DFT results

r2SCAN run on VCoRhIr (space group Pmmm) finished: cell volume per atom = 12.9 Å³ per atom
r2SCAN run on Ba2Zn3Sn (space group Fmmm) finished: L* = 70, a* value = 11, b* value = 5, metric chroma C*_ab = 12
r2SCAN run on MgCd(AsO4)F (space group C2/c) finished: n(Cd 4d) per atom summed over filled states = 10, occupied Cd 4d band centre relative to the VBM = -5.98 eV, n(As 4s) per atom summed over filled states = 0.5, occupied As 4s band centre relative to the VBM = -8.00 eV, n(As 4p) per atom summed over filled states = 1.2, occupied As 4p band centre relative to the VBM = -4.17 eV
r2SCAN run on Hf3ZrC2Te2 (space group P3m1) finished: cell volume per atom = 17.7 Å³ per atom
PBEsol run on InAl3N3P (space group Pm) finished: cell volume per atom = 13.7 Å³ per atom
r2SCAN run on Y2MgGeO6 (space group R-3) finished: electronic band gap at the r2SCAN level without SOC = 5.78 eV
r2SCAN run on ErZn3 (space group Pnma) finished: interband imaginary permittivity ε″ at 0.5 eV = 65, interband imaginary permittivity ε″ at 0.75 eV = 40, interband imaginary permittivity ε″ at 1 eV = 40, interband imaginary permittivity ε″ at 1.25 eV = 31, interband imaginary permittivity ε″ at 1.5 eV = 31, interband imaginary permittivity ε″ at 2 eV = 20
HSE06 + SOC run on interface of Hg0.3125Zn0.4375Mg0.25S with AlAs0.1875P0.5625Sb0.25, (110) orientation, at the in-plane lattice constant of In0.5625Ga0.4375P finished: valence band offset (first layer relative to the second layer) = -1.152 eV, calculated bandgap of the first layer = 2.137 eV, calculated bandgap of the second layer = 1.569 eV